{"compound": "Ag4CaGe2S8Sr", "space_group": "P222", "method": "PET-OMAD-S (machine-learned potential)", "formation energy per atom [eV/atom]": -0.74}
{"compound": "Br6HfV", "space_group": "P-31m", "method": "r2SCAN+U+rVV10", "formation energy per atom [eV/atom]": -1.42}